Computed values

With r2SCAN meta-GGA, we obtain for CaLiMgN3Si (C2/m) a strongest infrared line of 876 cm-1, a strongest infrared line's intensity of 1219 km/mol, a total infrared intensity of 6485 km/mol and a highest polar longitudinal frequency of 983 cm-1.

Calculations on LuNbO4 (C2/m) with r2SCAN meta-GGA yield a strongest infrared line of 421 cm-1, a strongest infrared line's intensity of 1848 km/mol, a total infrared intensity of 8044 km/mol and a highest polar longitudinal frequency of 970 cm-1.

With r2SCAN and HSE06, we obtain for CaIrO6Pt (P-31c) a strongest infrared line of 531 cm-1, a strongest infrared line's intensity of 4176 km/mol, a total infrared intensity of 8093 km/mol and a highest polar longitudinal frequency of 674 cm-1.

Calculations on KYW2O8 (C2/c) with r2SCAN meta-GGA yield a strongest infrared line of 603 cm-1, a strongest infrared line's intensity of 1892 km/mol, a total infrared intensity of 11386 km/mol and a highest polar longitudinal frequency of 945 cm-1.

Calculations on BaFO4Ru (P-1) with r2SCAN and HSE06 yield a strongest infrared line of 835 cm-1, a strongest infrared line's intensity of 598 km/mol, a total infrared intensity of 2388 km/mol and a highest polar longitudinal frequency of 950 cm-1.

Calculations on F7MnSc (P2_1) with r2SCAN+U and HSE06 yield a strongest infrared line of 560 cm-1, a strongest infrared line's intensity of 776 km/mol, a total infrared intensity of 4732 km/mol and a highest polar longitudinal frequency of 768 cm-1.

With r2SCAN+U and HSE06, we obtain for SrCr2F6 (C2/m) a strongest infrared line of 461 cm-1, a strongest infrared line's intensity of 535 km/mol, a total infrared intensity of 1982 km/mol and a highest polar longitudinal frequency of 565 cm-1.

Calculations on tribarium silicate (I4/mcm) with r2SCAN meta-GGA yield a strongest infrared line of 875 cm-1, a strongest infrared line's intensity of 1579 km/mol, a total infrared intensity of 6045 km/mol and a highest polar longitudinal frequency of 953 cm-1.